formula, symmetry, functional, remark, result
Bi₂O₃, #114, r2SCAN+rVV10, -, total spin moment 0.00 μB per formula unit
U2MoWB8, Amm2, PBEsol+SOC, doubtful; another spin order may be lower, net magnetisation 0.75 μB per formula unit